DFT results

## C4H8BF4LiO (P21/c)
r2SCAN+rVV10 results
theoretical band gap E_g: 6.28 eV